formula & symmetry & method & result \\
\hline
Ce$_{2}$Re$_{3}$Si$_{5}$ & P4/mnc & r²SCAN & D$_{calc}$ 9.58 g/cm³ \\
LiGdCu2F8 & I222 & r²SCAN & average electron effective mass 7.50 m_e \\